Calculated properties

According to PET-OMAD-S (machine-learned potential), HfCuLaS4 (Imma) has a volume of the unit cell of 616.7 Å³, a number of formula units Z of 4 and a volume per atom of 22.02 Å³.
According to r2SCAN meta-GGA, ScHf2Ni4Ge4 (Immm) has a volume of the unit cell of 325.4 Å³, a number of formula units Z of 2 and a volume per atom of 14.79 Å³.
At the r2SCAN meta-GGA level, CaScGaO4 (Pnma) shows a volume of the unit cell (28 atoms) of 309.1 Å³ and a volume per atom of 11.04 Å³.
At the DFT (PBEsol) level, Cu2NiPt (R3m) shows a volume of the unit cell (hexagonal axes) of 146.8 Å³, a number of formula units Z of 3 and a volume per atom of 12.24 Å³.
At the DFT (PBEsol) level, Cu3Ru2 (R-3m) shows a volume of the unit cell (hexagonal axes, 15 atoms) of 186.8 Å³ and a volume per atom of 12.46 Å³.
At the DFT (PBE) level, tetragonal rutile tin dioxide shows a volume of the unit cell of 78.14 Å³ and a number of atoms in the cell of 6.
At the WC level, cuprite-type silver oxide shows a volume of the unit cell of 104.6 Å³ and a number of atoms in the cell of 6.
At the r2SCAN+rVV10 level, nitrosonium hexafluorophosphate (R3) shows a volume of the unit cell (hexagonal axes, 27 atoms) of 309.7 Å³ and a volume per atom of 11.47 Å³.
At the DFT (PBEsol) level, BaBSiH (P3m1) shows a volume of the unit cell (Z = 1) of 62.40 Å³.
According to PET-MAD-S 1.6 (machine-learned potential), CsPbSb (P3m1) has a volume of the unit cell of 129.6 Å³, a number of atoms in the cell of 3 and a volume per atom of 43.19 Å³.
According to rev-vdW-DF2, fluorite-type SiO2 (Fm-3m) has a volume of the unit cell of 95.78 Å³ and a number of formula units Z of 4.
At the r2SCAN meta-GGA level, lithium zirconium nitride (P-3m1) shows a volume of the unit cell of 50.55 Å³, a number of atoms in the cell of 5 and a volume per atom of 10.11 Å³.
At the HSE06+D3 level, Ag2LiCs3TeS2 (P2_1/m) shows a volume of the unit cell (Z = 2) of 495.9 Å³ and a volume per atom of 27.55 Å³.
According to r2SCAN meta-GGA, MoV3C4 (P6_3/mmc) has a volume of the unit cell of 149.8 Å³ and a number of atoms in the cell of 16.
At the mBEEF level, NaInSe2 (P-3m1) shows a volume of the unit cell of 96.82 Å³ and a number of formula units Z of 1.
According to r2SCAN meta-GGA, Ti2ScKO6 (P4/mmm) has a volume of the unit cell of 112.6 Å³, a number of atoms in the cell of 10 and a volume per atom of 11.26 Å³.
At the WC level, In3HfY2 (P4/mmm) shows a volume of the unit cell (Z = 1) of 141.9 Å³ and a volume per atom of 23.65 Å³.
According to mBEEF, RhRu (P4/mmm) has a volume of the unit cell of 26.71 Å³, a number of formula units Z of 1 and a volume per atom of 13.35 Å³.
At the r2SCAN+D4 level, GaTeBr (Pnnm) shows a volume of the unit cell (Z = 4) of 375.6 Å³ and a volume per atom of 31.30 Å³.
At the r2SCAN+U+rVV10 level, FePCl8 (Pbcm) shows a volume of the unit cell (40 atoms) of 1108 Å³.
According to PET-MAD-S 1.6 (machine-learned potential), SnHfZn2N4 (Pc) has a volume of the unit cell (16 atoms) of 214.4 Å³.
According to PBEsol+U, MoSnLi2O6 (R-3) has a volume of the unit cell (hexagonal axes, 30 atoms) of 320.9 Å³.
At the OFR2 level, CrMnNb4B4 (P4/m) shows a volume of the unit cell (10 atoms) of 111.9 Å³.
According to r2SCAN+U+rVV10, ZnCu2O4 (I4_1/amd) has a volume of the unit cell (Z = 4) of 299.0 Å³.
According to PET-OMat-S (machine-learned potential), Hg3Mg3Se5S (Cm) has a volume of the unit cell of 675.3 Å³ and a number of formula units Z of 2.
According to DFT (PBEsol), Y2Sc3N5 (Immm) has a volume of the unit cell of 248.6 Å³ and a number of formula units Z of 2.
According to PBEsol+D3, CH4N2O (P21212) has a volume of the unit cell (Z = 2) of 120.2 Å³.
At the r2SCAN meta-GGA level, In3Se (Imm2) shows a volume of the unit cell of 219.3 Å³, a number of atoms in the cell of 8 and a volume per atom of 27.41 Å³.
According to DFT (PBEsol), cubic barium titanate (Pm-3m) has a volume of the unit cell (Z = 1) of 62.70 Å³.
According to DFT (PBEsol), ZnBe2Te3 (Cc) has a volume of the unit cell of 571.7 Å³ and a number of atoms in the cell of 24.
According to PET-OMAD-S (machine-learned potential), RuWSi (F-43m) has a volume of the unit cell of 191.3 Å³ and a number of formula units Z of 4.
At the PET-OMat-S (machine-learned potential) level, Sn2CoMnO6 (R3) (remark: not the ground state) shows a volume of the unit cell (hexagonal axes, Z = 3) of 359.5 Å³.